Calculated properties

* monoclinic Ba2Hf3O8 in #12, holes: r2SCAN with spin–orbit coupling Seebeck coefficient at 900 K (doping 1e+18 per cm³) 850 μV/K, Seebeck coefficient at 900 K (doping 1e+19 per cm³) 652 μV/K, Seebeck coefficient at 900 K (doping 1e+20 per cm³) 453 μV/K, Seebeck coefficient at 900 K (doping 1e+21 per cm³) 254 μV/K
* Zr2Se3 in C2/m, (001) surface: r2SCAN surface energy 0.56 J/m²
* tetragonal LuMnF6 in #139: r2SCAN+U energy of formation -3.52 eV per atom
* orthorhombic Ti3Os in #71: r2SCAN shear modulus 90 GPa, Young's modulus 228 GPa